Crystal; Space group; expt.; Theory; Remark; Result
rhombohedral Na4ScPu3S8; R-3m; -; r2SCAN; -; "energy above hull (E_hull) 9 meV atom⁻¹; E_coh per atom 4.55 eV per atom; mass density 5.10 g/cm^3; SOC-corrected formation energy -1.937 eV per atom"
rhombohedral SrCaPo2; R-3m; -; r²SCAN+rVV10; -; "energy above hull (E_hull) 5 meV atom⁻¹; E_coh per atom 3.96 eV per atom; mass density 6.15 g/cm^3; SOC-corrected formation energy -1.582 eV per atom"
Cd2CoNpO6; P21/c; -; r²SCAN+U; -; "energy above hull (E_hull) 7 meV atom⁻¹; mass density 8.31 g/cm^3; SOC-corrected formation energy -2.091 eV per atom"
monoclinic NaCuF3; P21/c; -; r2SCAN; -; "energy above hull (E_hull) 0.0 meV atom⁻¹; mass density 4.10 g/cm^3"
monoclinic Na2TmSbTe4; P2/m; -; r²SCAN+rVV10; 4f levels left out; "energy above hull (E_hull) 4 meV atom⁻¹; mass density 5.72 g/cm^3; SOC-corrected formation energy -1.020 eV per atom"
Ga2HfF6; P42/mnm; -; r2SCAN; -; "energy above hull (E_hull) 192 meV atom⁻¹; E_coh per atom 4.86 eV per atom; mass density 4.19 g/cm^3; SOC-corrected formation energy -2.930 eV per atom"
monoclinic RbGeSbSe3; P21/m; -; r²SCAN+rVV10; -; "energy above hull (E_hull) 54 meV atom⁻¹; E_coh per atom 3.23 eV per atom; mass density 4.72 g/cm^3; SOC-corrected formation energy -0.589 eV per atom"
Li2SO4·H2O; P21; density 2.06 g/cm³ (monoclinic); r2SCAN; -; "energy above hull (E_hull) 0.0 meV atom⁻¹; E_coh per atom 4.24 eV per atom; mass density 2.08 g/cm^3"